Calculated properties

RbGd2CuSe4 (Cmcm) by HSE06 → calculated band gap 1.68 eV
NaTi3F10 (Fdd2) by r2SCAN+U → calculated band gap 1.53 eV
CrWO3 (R-3) by r2SCAN+U → calculated band gap 2.40 eV
Ga6PAs5 (P-4m2) by r2SCAN0 → calculated band gap 2.46 eV
Au3Sb2 (010) surface (Ibam), 11.3 Å thick by LDA → calculated band gap 0.00 eV
WRuOs (Cmcm) by r2SCAN → calculated band gap 0.00 eV
Ti4OTe9I4 (C2/c) by HSE06 → calculated band gap 1.21 eV
CuCr4RhSe8 (F-43m) by HSE06 → calculated band gap 0.00 eV
C10H16Br2N2O2S (P-1) by r2SCAN+rVV10 → calculated band gap 3.88 eV
AgPbTeF (P4/nmm), at 6 GPa by HSE06 → calculated band gap 1.31 eV
AlSiCN (Pmm2) by HSE06 → calculated band gap 1.55 eV
LiHF2 (R-3m) by N12 → calculated band gap 8.90 eV
Li2LaAlSe4 (I-42m) by DD-r2SCANH with spin-orbit coupling → calculated band gap 2.95 eV
PbHg3S2Se2 (Pmm2), Aem2-type ordering by M08-HX → calculated band gap 3.35 eV
InSn3Se6 (P21/m) by HSE06 → calculated band gap 0.00 eV
PtPdAuGa (P4mm) by LDA → calculated band gap 0.00 eV
In2SnO4 (P21/c) by r2SCAN+rVV10 → calculated band gap 0.34 eV
TiCu2 (P4/nmm) by vdW-DF-C09 → calculated band gap 0.00 eV
Y3SbTe2 (P-3m1), with the lattice vectors of In3SbTe2 by r2SCAN → calculated band gap 0.00 eV
Ni5Pt6 (P2/m) by r2SCAN → calculated band gap 0.00 eV
LaYPt2 (Amm2), biaxially strained by +1.6% in the (001) plane, cell otherwise fixed by HSE06 → calculated band gap 0.00 eV
Ca2MnIrO6 (C2/m) by HSE06 → calculated band gap 0.73 eV
HfTaSnS6 (Cm) by HSE06+D3(BJ) → calculated band gap 0.00 eV
CuAgGeS2Te (Cm) by r2SCANh → calculated band gap 1.14 eV
P8TeSe11 (P1) by r2SCANh → calculated band gap 2.32 eV
Fe7PtSe16 (R-3) by HSE06 → calculated band gap 0.00 eV
Mg4Se7O (R3) by HSE06 → calculated band gap 2.10 eV
MnPd3 (P63/mmc) by revTPSS → calculated band gap 0.00 eV
Y2VAsO8 (I-4m2) by mTASK → calculated band gap 4.53 eV
Sr2AlSbSe5 (Cmc21) by HSE06 → calculated band gap 1.90 eV
TiHf2Nb3C3 (R3), with the lattice vectors of TiTa2Nb3C3 by r2SCAN+SOC → calculated band gap 0.00 eV
PdCu2Te6 (P-31m), +1% biaxial strain parallel to (0001) by LDA → calculated band gap 0.00 eV